Calculated properties

- Zr2N2O (I4/mmm): LAK volume 18.1 Å³ per atom
- InGa3Al2Sb6 (C222): DFT (PBEsol) energy of formation -0.11 eV per atom